Calculated properties

Calculations on Dy3CoGaSe7 (P63) with r²SCAN (remark: 4f levels left out) yield an energy above the convex hull of 42 meV per atom, a ρ of 6.95 g/cm3 and a total mag. moment w/o 4f contribution of 0.00 μB per formula unit.